Th2SeS2 (C2/m) | r²SCAN | volume per atom 28.7 A^3/atom
RbBa<sub>2</sub>Nb<sub>3</sub>O<sub>10</sub> (Amm2, no. 38) | HSE | calculated minimum vertical gap between the valence and conduction bands 2.96 eV
KCoCl<sub>3</sub> (Pm-3m, no. 221) | r²SCAN+U | mass density 2.90 g/cm³ | decomposition energy (negative if stable) 33 meV/atom
YPb<sub>3</sub>S<sub>4</sub> (Pm-3m, no. 221) | GGA-PBEsol | v<sub>t</sub> (polycrystal) 1.746 km s⁻¹ | elastic Debye temperature θ<sub>D</sub> 201.1 K